Simulation summary

Crystal	Space group	Theory	Result
Hg4PbSe5	#119	PET-OMAD-S+D3(BJ) (machine-learned potential)	conventional cell volume 592.1 Å³; number of atoms in the cell 20
CuAlCl4 (cuprous aluminum tetrachloride)	#112	PBE+D3(BJ)	cell volume (Z = 2) 284.8 Å³
chalcopyrite magnesium silicon arsenide	-	mBEEF	cell volume V 372.5 Å³; number of formula units Z 4
ZrCu2CaS4	#7	PBEsol	conventional cell volume (16 atoms) 274.9 Å³
ScIn15Sb16	Cm	r²SCAN+rVV10	unit cell volume 2228 Å³; number of atoms in the cell 64
IrNiSn4	P4/mmm	PBEsol	conventional cell volume 123.1 Å³; number of atoms in the cell 6; volume per atom 20.51 Å³
NiRbO2	#2	r2SCAN	unit cell volume (24 atoms) 388.6 Å³; volume per atom 16.19 Å³
Ni2PtCoRu4	#123	MACE-MPA-0 (machine-learned potential)	unit cell volume 104.5 Å³; number of atoms in the cell 8
Cs2GeF4Br2	I4/mmm	r2SCAN	cell volume V 520.6 Å³; number of formula units Z 2
YAgS2	R3m	HSE06+D3	cell volume V (hexagonal axes) 272.4 Å³; number of atoms in the cell 12; volume per atom 22.70 Å³
CrGeO4H	#6	r2SCAN	unit-cell volume (Z = 1) 59.57 Å³; volume per atom 8.510 Å³
YOBr	P4/nmm	rev-vdW-DF2	conventional cell volume (Z = 2) 122.2 Å³; volume per atom 20.36 Å³
GaIn2PSb2	#119	vdW-DF-cx	volume of the conventional unit cell (Z = 2) 355.9 Å³
AlInSb2	#115	HSEsol	volume of the conventional unit cell 124.7 Å³; number of formula units Z 1
BAlSb2	#156	PBEsol	volume of the conventional unit cell (4 atoms) 93.26 Å³; volume per atom 23.32 Å³
Ag6Au12Sb	R-3	r2SCAN	cell volume (hexagonal axes, 57 atoms) 1052 Å³
Al4P3Sb	#8	PBEsol	cell volume V (16 atoms) 358.5 Å³
AlPt2	#139	r²SCAN+SOC	cell volume (6 atoms) 87.27 Å³
GeSi8C	#160	PET-OMat-S (machine-learned potential)	cell volume V (hexagonal axes) 559.0 Å³; number of formula units Z 3; volume per atom 18.63 Å³
Pd4EuK	#216	r2SCAN	conventional cell volume (Z = 4) 470.6 Å³
Cu2Mg5Ca	#71	r2SCAN	cell volume 345.3 Å³; number of atoms in the cell 16
RbCsTeF6	#143	PBEsol	unit-cell volume 169.3 Å³; number of atoms in the cell 9
BiSbSeTe2	#8	PET-OMat-S+D3(BJ) (machine-learned potential)	volume of the conventional unit cell 619.5 Å³; number of atoms in the cell 20
CaF2 (calcium fluoride)	#136	LDA	cell volume 89.17 Å³; number of atoms in the cell 6
AuIn3P2Se2	P-4m2	MACE-MPA-0 (machine-learned potential)	unit cell volume (Z = 1) 221.0 Å³
Ti3SiO8	#71	r2SCAN	unit cell volume (Z = 2) 234.2 Å³
Al2CaTe4	#125	r²SCAN+rVV10	cell volume V 437.6 Å³; number of atoms in the cell 14
Bi2InZr	#123	r²SCAN+rVV10	unit cell volume (Z = 1) 104.3 Å³
AuCoRh2Mg4	#166	PBEsol	unit cell volume (hexagonal axes) 356.2 Å³; number of formula units Z 3; volume per atom 14.84 Å³
RhNiAgF6	#102	PBE+U	unit cell volume 245.3 Å³; number of formula units Z 2
Al2W	#194	MACE-MPA-0 (machine-learned potential)	volume of the unit cell (12 atoms) 206.0 Å³
Hf2S3	#70	r2SCAN	cell volume V (80 atoms) 1581 Å³